DFT results

r2SCAN predicts that Mg2(O2)F5 (Cmmm) has a formation energy of -2.5 eV atom⁻¹.

HSE06 + spin-orbit coupling predicts that electrons as charge carriers in Ta3S2 (Aem2) has a Seebeck coefficient S at T = 600 K and doping concentration 1e+18 cm⁻³ of 5 μV/K, a Seebeck coefficient S at T = 600 K and doping concentration 1e+19 cm⁻³ of -1 μV/K, a Seebeck coefficient S at T = 600 K and doping concentration 1e+20 cm⁻³ of -51 μV/K and a Seebeck coefficient S at T = 600 K and doping concentration 1e+21 cm⁻³ of -31 μV/K.